Calculated properties

LaNi4Al6 (P-6m2) by r2SCAN meta-GGA -> energy above the convex hull 65 meV/atom, cohesive energy E_c 4.60 eV per atom, D(E_F) 0.49 per eV per atom, unrenormalized Sommerfeld coefficient γ_0 12.8 mJ/(mol K²), density ρ 5.39 g cm⁻³